{"compound": "monoclinic K2CdMnBr6", "space_group": "P21/c", "method": "r²SCAN+U+rVV10", "K 3p orbital occupancy per atom": 6.0, "K 3p-band center vs. VBM (occupied states) [eV]": -12.13, "Cd 4d orbital occupancy per atom": 10, "Cd 4d-band center vs. VBM (occupied states) [eV]": -7.58, "Mn 3d orbital occupancy per atom": 5.2, "Mn 3d-band center vs. VBM (occupied states) [eV]": -3.25}
{"compound": "trigonal ScFe8Al3", "space_group": "P3m1", "method": "DFT (r2SCAN)", "Sc 3d orbital occupancy per atom": 2.0, "normalized first moment of the occupied Sc 3d projected density of states about E_F [eV]": -1.93, "Fe 3d orbital occupancy per atom": 6.8, "normalized first moment of the occupied Fe 3d projected density of states about E_F [eV]": -2.45, "Al 3p orbital occupancy per atom": 2.6, "normalized first moment of the occupied Al 3p projected density of states about E_F [eV]": -3.63}
{"compound": "triclinic C22H30FeO4", "space_group": "P-1", "method": "r²SCAN+rVV10", "O 2p orbital occupancy per atom": 4.4, "O 2p-band center vs. VBM (occupied states) [eV]": -4.93}
{"compound": "rhombohedral SrBiO3", "space_group": "R-3", "method": "DFT (r2SCAN)", "Bi 6s orbital occupancy per atom": 1.4, "Bi 6s-band center vs. VBM (occupied states) [eV]": -8.87, "Bi 6p orbital occupancy per atom": 1.2, "Bi 6p-band center vs. VBM (occupied states) [eV]": -4.54, "O 2p orbital occupancy per atom": 5.1, "O 2p-band center vs. VBM (occupied states) [eV]": -2.73}
{"compound": "RbHgAsSe3", "space_group": "P21/m", "method": "r²SCAN+rVV10", "Rb 4p orbital occupancy per atom": 6.0, "Rb 4p-band center vs. VBM (occupied states) [eV]": -10.86, "Hg 5d orbital occupancy per atom": 10, "Hg 5d-band center vs. VBM (occupied states) [eV]": -6.49, "As 4s orbital occupancy per atom": 1.9, "As 4s-band center vs. VBM (occupied states) [eV]": -9.99}
{"compound": "monoclinic Ca2BiRhO6", "space_group": "P21/c", "method": "DFT (r2SCAN)", "Bi 6s orbital occupancy per atom": 1.1, "Bi 6s-band center vs. VBM (occupied states) [eV]": -10.00, "Bi 6p orbital occupancy per atom": 1.2, "Bi 6p-band center vs. VBM (occupied states) [eV]": -5.52, "Rh 4d orbital occupancy per atom": 7.2, "Rh 4d-band center vs. VBM (occupied states) [eV]": -2.58}
{"compound": "rhombohedral Th2Fe7", "space_group": "R-3m", "method": "DFT (r2SCAN)", "Th 6d orbital occupancy per atom": 3.2, "normalized first moment of the occupied Th 6d projected density of states about E_F [eV]": -2.66, "Th 5f orbital occupancy per atom": 0.6, "normalized first moment of the occupied Th 5f projected density of states about E_F [eV]": -1.64, "Fe 3d orbital occupancy per atom": 6.7, "normalized first moment of the occupied Fe 3d projected density of states about E_F [eV]": -2.56}
{"compound": "V2Pd8As", "space_group": "Immm", "method": "DFT (r2SCAN)", "As 4p orbital occupancy per atom": 3.4, "normalized first moment of the occupied As 4p projected density of states about E_F [eV]": -5.17}
{"compound": "La3Ru2In3", "space_group": "C2/m", "method": "DFT (r2SCAN)", "La 5d orbital occupancy per atom": 2.2, "normalized first moment of the occupied La 5d projected density of states about E_F [eV]": -2.06, "La 4f orbital occupancy per atom": 0.2, "normalized first moment of the occupied La 4f projected density of states about E_F [eV]": -1.32, "Ru 4d orbital occupancy per atom": 7.4, "normalized first moment of the occupied Ru 4d projected density of states about E_F [eV]": -1.97}
{"compound": "monoclinic C16H12F4N2", "space_group": "P21/c", "method": "r²SCAN+rVV10", "C 2p orbital occupancy per atom": 2.7, "C 2p-band center vs. VBM (occupied states) [eV]": -4.78, "H 1s orbital occupancy per atom": 0.7, "H 1s-band center vs. VBM (occupied states) [eV]": -5.28, "N 2p orbital occupancy per atom": 3.6, "N 2p-band center vs. VBM (occupied states) [eV]": -2.66}
{"compound": "tetragonal Ba2Pt4CuSb3", "space_group": "P-4m2", "method": "DFT (r2SCAN)", "Ba 5p orbital occupancy per atom": 6.0, "normalized first moment of the occupied Ba 5p projected density of states about E_F [eV]": -13.32, "Pt 5d orbital occupancy per atom": 9.2, "normalized first moment of the occupied Pt 5d projected density of states about E_F [eV]": -3.24, "Cu 3d orbital occupancy per atom": 9.8, "normalized first moment of the occupied Cu 3d projected density of states about E_F [eV]": -2.17}
{"compound": "orthorhombic La2RuZn", "space_group": "Amm2", "method": "DFT (r2SCAN)", "La 5d orbital occupancy per atom": 2.3, "normalized first moment of the occupied La 5d projected density of states about E_F [eV]": -1.72, "La 4f orbital occupancy per atom": 0.2, "normalized first moment of the occupied La 4f projected density of states about E_F [eV]": -1.35, "Ru 4d orbital occupancy per atom": 7.5, "normalized first moment of the occupied Ru 4d projected density of states about E_F [eV]": -1.67}
{"compound": "monoclinic IrPtB", "space_group": "P21/m", "method": "DFT (r2SCAN)", "Ir 5d orbital occupancy per atom": 7.8, "normalized first moment of the occupied Ir 5d projected density of states about E_F [eV]": -3.66, "Pt 5d orbital occupancy per atom": 8.8, "normalized first moment of the occupied Pt 5d projected density of states about E_F [eV]": -4.17, "B 2p orbital occupancy per atom": 2.4, "normalized first moment of the occupied B 2p projected density of states about E_F [eV]": -5.64}
{"compound": "monoclinic C24H26Cl14N4Si", "space_group": "C2/m", "method": "r²SCAN+rVV10", "N 2p orbital occupancy per atom": 3.6, "N 2p-band center vs. VBM (occupied states) [eV]": -5.61, "H 1s orbital occupancy per atom": 0.7, "H 1s-band center vs. VBM (occupied states) [eV]": -5.77, "Si 3p orbital occupancy per atom": 1.9, "Si 3p-band center vs. VBM (occupied states) [eV]": -4.18}
{"compound": "hexagonal YFe3Co2", "space_group": "P6/mmm", "method": "DFT (r2SCAN)", "Y 4d orbital occupancy per atom": 2.3, "normalized first moment of the occupied Y 4d projected density of states about E_F [eV]": -2.60, "Fe 3d orbital occupancy per atom": 6.7, "normalized first moment of the occupied Fe 3d projected density of states about E_F [eV]": -2.85, "Co 3d orbital occupancy per atom": 7.8, "normalized first moment of the occupied Co 3d projected density of states about E_F [eV]": -2.73}
{"compound": "Zr3AuZn2", "space_group": "P4/mmm", "method": "DFT (r2SCAN)", "Zr 4d orbital occupancy per atom": 3.4, "normalized first moment of the occupied Zr 4d projected density of states about E_F [eV]": -1.90, "Au 5d orbital occupancy per atom": 9.5, "normalized first moment of the occupied Au 5d projected density of states about E_F [eV]": -5.22, "Zn 3d orbital occupancy per atom": 9.9, "normalized first moment of the occupied Zn 3d projected density of states about E_F [eV]": -7.38}
{"compound": "Ta7V6", "space_group": "R-3m", "method": "DFT (r2SCAN)", "Ta 5d orbital occupancy per atom": 4.1, "normalized first moment of the occupied Ta 5d projected density of states about E_F [eV]": -1.73, "V 3d orbital occupancy per atom": 3.9, "normalized first moment of the occupied V 3d projected density of states about E_F [eV]": -1.32}
{"compound": "tetragonal NaBaIF2", "space_group": "P4mm", "method": "r²SCAN+rVV10", "Ba 5p orbital occupancy per atom": 5.9, "Ba 5p-band center vs. VBM (occupied states) [eV]": -10.57, "I 5p orbital occupancy per atom": 5.7, "I 5p-band center vs. VBM (occupied states) [eV]": -0.69, "F 2p orbital occupancy per atom": 5.8, "F 2p-band center vs. VBM (occupied states) [eV]": -2.75}
{"compound": "monoclinic Tl2PbHfS4", "space_group": "C2/c", "method": "r²SCAN+rVV10", "Hf 5d orbital occupancy per atom": 2.6, "S 3p orbital occupancy per atom": 4.7, "S 3p-band center vs. VBM (occupied states) [eV]": -2.75}
{"compound": "La3Ni7Ag2", "space_group": "R-3m", "method": "DFT (r2SCAN)", "La 5d orbital occupancy per atom": 2.5, "normalized first moment of the occupied La 5d projected density of states about E_F [eV]": -2.68, "La 4f orbital occupancy per atom": 0.2, "normalized first moment of the occupied La 4f projected density of states about E_F [eV]": -1.86, "Ni 3d orbital occupancy per atom": 8.9, "normalized first moment of the occupied Ni 3d projected density of states about E_F [eV]": -1.70}
{"compound": "BaLa2Co3O9", "space_group": "Cm", "method": "r²SCAN+U", "Ba 5p orbital occupancy per atom": 5.9, "normalized first moment of the occupied Ba 5p projected density of states about E_F [eV]": -10.69, "La 5d orbital occupancy per atom": 1.1, "normalized first moment of the occupied La 5d projected density of states about E_F [eV]": -3.39, "La 4f orbital occupancy per atom": 0.2, "normalized first moment of the occupied La 4f projected density of states about E_F [eV]": -2.45}
{"compound": "orthorhombic Zr3TiAs2", "space_group": "Immm", "method": "DFT (r2SCAN)", "As 4p orbital occupancy per atom": 3.8, "normalized first moment of the occupied As 4p projected density of states about E_F [eV]": -4.24}
{"compound": "monoclinic C8H6ClN2S2", "space_group": "P21", "method": "r²SCAN+rVV10", "S 3p orbital occupancy per atom": 3.5, "S 3p-band center vs. VBM (occupied states) [eV]": -4.78, "Cl 3p orbital occupancy per atom": 5.1, "Cl 3p-band center vs. VBM (occupied states) [eV]": -4.17}
{"compound": "tetragonal BaCo6As4", "space_group": "I4/mmm", "method": "DFT (r2SCAN)", "As 4p orbital occupancy per atom": 3.9, "normalized first moment of the occupied As 4p projected density of states about E_F [eV]": -4.51}